compound & symmetry & functional & result \\
\hline
Y4InTe3 & Cmmm & r²SCAN+rVV10 & ε″ (interband, 3 eV) 6.4; ε″ (interband, 5 eV) 7.8 \\
monoclinic Mg$_{2}$Ni$_{2}$Al & C2/c, No. 15 & DFT-r2SCAN & ε″ (interband, 0.5 eV) 115; ε″ (interband, 0.75 eV) 64; ε″ (interband, 1 eV) 36; ε″ (interband, 1.25 eV) 28; ε″ (interband, 1.5 eV) 28; ε″ (interband, 2 eV) 17 \\
orthorhombic CuAu$_{2}$Al$_{2}$ & Pmmn, No. 59 & DFT-r2SCAN & ε″ (interband, 0.5 eV) 87; ε″ (interband, 0.75 eV) 37; ε″ (interband, 1 eV) 18; ε″ (interband, 1.25 eV) 15; ε″ (interband, 1.5 eV) 9.8; ε″ (interband, 2 eV) 5.8 \\
tetragonal AgAu$_{5}$Zn$_{8}$ & I-4, No. 82 & DFT-r2SCAN & ε″ (interband, 3 eV) 7.8; ε″ (interband, 5 eV) 3.5 \\